Simulation summary

According to r2SCAN+rVV10 with HSE06 band edges, a Ba2TiSi2O8(100)/Er2O2Se(0001) junction (remark: 4f levels left out) has a valence offset (film less substrate) of -3.35 eV and a conduction offset (film less substrate) of -0.46 eV. According to DFT (r2SCAN), Ti3Au2Ga in P4/mmm, #123 has a field gradient Vzz (Ga) of -8.76 ×10²¹ V/m², a field gradient's asymmetry (Ga) of 0.00, a quadrupole coupling size (Ga) of 36.2 MHz and a highest NQR line (Ga) of 18.1 MHz. According to r2SCAN+rVV10 with HSE06 band edges, a KErS2(0001)/rhombohedral InSe(0001) junction (remark: 4f levels left out) has a valence offset (film less substrate) of 1.31 eV and a conduction offset (film less substrate) of 3.38 eV. According to DFT (r2SCAN), SrLaTa2O3N3 in P1, #1 has a powder d of 32.1 pm/V, a largest d with pump and harmonic polarised alike of 62.4 pm/V and a Miller ratio of 0.136 pm/V.